DFT results

## Hf4BN3 in P63/mmc
r2SCAN results
density ρ: 12.89 g cm⁻³
energy above the convex hull of competing phases: 203 meV per atom
E_coh per atom: 7.21 eV per atom
DOS at E_F: 0.55 per eV per atom

## Zn2Ga6Al in R3
r2SCAN results
ρλ product along the least favorable axis: 11.3 ×10⁻¹⁶ Ω m²

## Ir3Co in Pm-3m
LDA+SOC results
remark: doubtful
average electron speed at the Fermi level: 3.645 10⁵ m/s

## MgTi2Au in I4/mmm
r2SCAN results
net spin moment: 0.00 μB/atom

## ZnCd2Se3 in I212121
Stillinger-Weber (force field) results
ΔH_mix relative to ZnSe (P6222) and CdSe (P6222): 10.92 meV per atom

## FrU(PO4)2 in P-3m1
r2SCAN+U results
net spin moment: 0.08 μB/atom

## BaBi3 in Cmcm
r2SCAN+rVV10 results
NN Bi–Bi separation: 2.99 angstrom
shortest Ba–Bi distance: 3.55 angstrom

## TlSrInTe3 in Cmcm
r2SCAN+rVV10 results
thallium electric field gradient (V_zz): -5.39 ×10²¹ V/m²
(V_xx − V_yy)/V_zz at the Tl site: 0.92
strontium electric field gradient (V_zz): 2.59 ×10²¹ V/m²
(V_xx − V_yy)/V_zz at the Sr site: 0.46
size of the Sr NMR quadrupolar coupling C_Q: 19.1 MHz
highest Sr NQR frequency: 3.12 MHz